r²SCAN run on Ta4Nb (space group I4/m) finished: DOS at the Fermi level = 1.29 per eV per atom
r2SCAN+rVV10 run on Ba2Zn (space group I4/mmm) finished: DOS at the Fermi level = 1.07 per eV per atom